DFT results

We ran r²SCAN on K2Ti(IO3)6 (R-3) (at 300 K) and found that its a-axis κph within one 100 nm crystallite is 1.2 W m⁻¹ K⁻¹, its intragrain lattice thermal conductivity along b for a grain size of 100 nm is 1.2 W m⁻¹ K⁻¹ and its c-axis lattice thermal conductivity of a single 100 nm grain is 1.1 W m⁻¹ K⁻¹.